Task: estimate the r²SCAN result for the Ba 3d photoelectron line of tetragonal barium peroxide (space group I4/mmm, #139) (reference: barium, in space group 229).
Answer: binding energy below the valence band edge 779.10 eV, core-level shift -1.40 eV, initial-state shift -3.47 eV and screening contribution to the core-level shift 2.07 eV

Task: estimate the HSE result for the Be 1s photoelectron line of orthorhombic zinc beryllium sulfide ZnBe2S3 (space group Fdd2, #43).
Answer: binding energy below the valence band edge 111.47 eV

Q: What does r²SCAN give for the Zr 3d photoelectron line of triclinic gadolinium zirconium oxide Gd4Zr3O12 (space group P-1, #2) (reference: zirconium, in space group 194)?
A: The binding energy below the valence band edge is 179.37 eV, the core-level shift is 0.57 eV, the initial-state shift is -1.53 eV and the screening contribution to the core-level shift is 2.10 eV.

Task: estimate the r²SCAN result for the Sr 3d photoelectron line of monoclinic strontium tin molybdenum oxide Sr2SnMoO6 (space group P21/c, #14) (reference: strontium, in space group 225).
Answer: binding energy below the valence band edge 133.32 eV, core-level shift -0.88 eV, initial-state shift -2.02 eV and screening contribution to the core-level shift 1.14 eV

Task: estimate the HSE result for the Zr 3d5/2 photoelectron line of HfZrO4 (HZO) (space group P-1, #2).
Answer: binding energy below the valence band edge 178.09 eV

Task: estimate the HSE result for the Se 3d5/2 core level of cristobalite-like GeSe2 (space group I-42d).
Answer: binding energy below the valence band edge 52.71 eV

Q: What does HSE give for the S 2p3/2 core level of Ge8Se7S (space group P-1)?
A: The binding energy below the valence band edge is 161.12 eV.

Task: estimate the r²SCAN result for the Sr 3d photoelectron line of tetragonal strontium hafnium oxide Sr4Hf3O10 (space group I4/mmm, #139) (reference: strontium, in space group 225).
Answer: binding energy below the valence band edge 132.03 eV, core-level shift -2.17 eV, initial-state shift -3.88 eV and screening contribution to the core-level shift 1.70 eV

Q: What does HSE give for the Ti 2p3/2 core level of LiNbO3-type MgTiO3 (space group R3c)?
A: The binding energy below the valence band edge is 454.86 eV.

Task: estimate the HSE result for the Cu 2p3/2 core level of stannite Cu2HgSiTe4 (space group I-42m).
Answer: binding energy below the valence band edge 930.13 eV

Q: What does HSE give for the Se 3d5/2 core level of In2Se3 (space group P-3m1)?
A: The binding energy below the valence band edge is 52.10 eV.

Task: estimate the r²SCAN result for the Ge 3d photoelectron line of type-II clathrate germanium (reference: germanium, in space group 227).
Answer: binding energy below the valence band edge 28.34 eV, core-level shift -1.02 eV, initial-state shift -1.07 eV and screening contribution to the core-level shift 0.06 eV

Task: estimate the r²SCAN result for the Ge 3d photoelectron line of argutite (germanium dioxide) (reference: germanium, in space group 227).
Answer: binding energy below the valence band edge 29.56 eV, core-level shift 0.20 eV, initial-state shift -0.77 eV and screening contribution to the core-level shift 0.96 eV